First-principles data

formula, space group, method, remark, result
GaAlBSb3, Cm, HSE06 hybrid DFT, -, cell volume (12 atoms) 299.7 Å³
Li2AuN3, R-3m, r2SCAN meta-GGA, -, "unit cell volume (hexagonal axes, 36 atoms) 399.6 Å³"
Lu6Pt7Cu, R-3, MS2, -, "unit cell volume (hexagonal axes, 42 atoms) 791.7 Å³"
BiTaO4, P-4m2, DFT (PBEsol), -, unit cell volume (6 atoms) 73.33 Å³; volume per atom 12.22 Å³
GeSi2O6, C2, rigid-ion Morse (force field), -, volume of the conventional unit cell 247.2 Å³; number of atoms in the cell 18; volume per atom 13.73 Å³
SnTaVS6, Cm, rev-vdW-DF2, -, volume of the unit cell 359.3 Å³; number of formula units Z 2
La3Ni2B2N3, I4/mmm, DFT-LDA, -, unit cell volume (Z = 2) 269.9 Å³; volume per atom 13.49 Å³
CsSc2W6Si6N18, C2/m, r2SCAN meta-GGA, -, volume of the unit cell 826.3 Å³; number of formula units Z 2
Li2PbGeS4, I-42m, SCAN, -, volume of the conventional unit cell (Z = 2) 333.3 Å³; volume per atom 20.83 Å³
LuH2I, R-3m, r2SCAN+D3(BJ), -, volume of the unit cell (hexagonal axes) 398.1 Å³; number of atoms in the cell 24; volume per atom 16.59 Å³
Pb7O4(BO3)Br3, C2/c, DFT (PBE), it relaxed far from the starting structure, volume of the conventional unit cell 3348 Å³; number of atoms in the cell 144; volume per atom 23.25 Å³
iridium sesquisulfide, R-3c, r2SCAN meta-GGA, -, "unit-cell volume (hexagonal axes, 30 atoms) 491.7 Å³"